First-principles data

PdZrHfAg (space group P4mm) was studied in PET-MAD-S 1.6 (machine-learned potential), where its cell volume equals 76.46 Å³ and its number of atoms in the cell equals 4. In3SrBa2Si3H3 (space group R3) was studied in HSE06, where its volume of the unit cell (hexagonal axes, 36 atoms) equals 816.1 Å³ and its volume per atom equals 22.67 Å³. Within TPSS, rock-salt NbN is found to have a unit-cell volume of 86.27 Å³ and a number of formula units Z of 4. CaCu6Sn6 (space group Immm) was studied in r²SCAN, where its unit cell volume (Z = 2) equals 479.7 Å³ and its volume per atom equals 18.45 Å³. MoMgN2 (space group P6_3/mmc) was studied in LDA, where its conventional cell volume equals 76.21 Å³, its number of formula units Z equals 2 and its volume per atom equals 9.526 Å³. Within r²SCAN, AlNiYB (space group Cmcm) is found to have a cell volume (16 atoms) of 232.5 Å³. Within r2SCAN+U+rVV10, PtTiSF6 (space group C2221) is found to have a unit cell volume of 1947 Å³, a number of atoms in the cell of 144 and a volume per atom of 13.52 Å³. Within PBEsol, GaAl3Ru4Mn4Nb4 (space group P-43m) is found to have a unit cell volume (16 atoms) of 220.5 Å³.